DFT results

compound & symmetry & case & functional & remark & result \\
\hline
In2Ga4AlSb7 & R3m & +1.5% biaxial strain in the (11-20) plane & HSE & - & calculated smallest direct gap 0.230 eV \\
BaAg4Al4 & P42/nmc & - & r²SCAN & - & absorption of a small sphere in water (400 to 700 nm) 15 μm²/μm³; absorption of a small sphere in water (700 to 1350 nm) 5.5 μm²/μm³ \\
Li3CeCl7 & Cm, #8 & - & r2SCAN+rVV10 & - & hole mass (at 3° from a) 2.1 m_e; hole mass (along b) 5.9 m_e; hole mass (at 3° from the normal to the ab plane) 6.4 m_e \\
CASN & P21, #4 & - & r²SCAN & - & strongest infrared line 884 cm-1; strongest infrared line's intensity 1074 km/mol; total infrared intensity 6818 km/mol; highest polar longitudinal frequency 1025 cm-1 \\
CaMg5Y4 & P4/mmm, #123 & - & LDA & - & density of states within about 0.2 eV of the Fermi level 1.134 states/eV per atom \\
CsCdNpI6 & C2, #5 & - & r2SCAN+U & - & volume 52.4 Å³ per atom \\
tetragonal W5Si3 (110)/hexagonal BN (0001) interface & - & - & r2SCAN+rVV10 & - & shortest distance across 3.42 Å; interface dipole 0.67 eV \\
CaIrIn4 & Pmma, #51 & - & r2SCAN + SOC & The undoped crystal's own electrons and holes change the coefficient by 10 μV/K or more up to 10²¹ per cm³ at 300 K, up to 10²¹ at 600 K and up to 10²¹ at 900 K, and the second set's often at heavier doping and lower temperature too. Those values, of which some even have their sign reversed, hang on the overlap, and on giving electrons and holes the same relaxation time. HSE06 gives these bands no gap & undoped Seebeck coefficient (a, 300 K) -1 μV/K; undoped Seebeck coefficient (a, 600 K) 2 μV/K; undoped Seebeck coefficient (a, 900 K) 6 μV/K; undoped Seebeck coefficient (b, 300 K) 1 μV/K; undoped Seebeck coefficient (b, 600 K) 2 μV/K; undoped Seebeck coefficient (b, 900 K) 4 μV/K \\